DFT results

Mg17Y2 (R-3m)
functional: r2SCAN
real part ε1 of the complex permittivity for 633 nm light: -23
ε2 at 633 nm: 25

CuPd2Mn (Fm-3m)
functional: r2SCAN
real part ε1 of the complex permittivity for 633 nm light: -8.0
ε2 at 633 nm: 17

AlZnIr2Co2V2 (P-4m2)
functional: r2SCAN
real part ε1 of the complex permittivity for 633 nm light: 23
ε2 at 633 nm: 27

Zn4Mg7Sr3 (C2/m)
functional: r2SCAN
real part ε1 of the complex permittivity for 633 nm light: -15
ε2 at 633 nm: 11